Formula, Symmetry, Case, Theory, Calculated band gap [eV]
strontium lanthanum platinum phosphide SrLaPt2P2, P-3m1, +2% biaxial strain parallel to (0001), HSEsol, 0.00
Ba-Sr-Ca-Mg compound BaSrCaMg, P4mm, superlattice with a 1 + 1 repeat, PBEsol+D3, 0.00
zinc yttrium gallium silicide Zn2Y6Ga3Si, I4mm, -, HSE12+SOC, 0.00
HgCd3In2As2S4, Pmn21, -, HSE06 hybrid DFT, 0.55